Compound, Space group, Theory, Spin splitting of the valence band [meV], Valence-band spin-splitting constant [eV Å], Conduction-band spin splitting Δc [meV], SOC-induced spin-splitting parameter α (conduction band) [eV Å]
CsNaReH9, Pnma, r2SCAN+SOC, 0.00, 0.00, 0.00, 0.00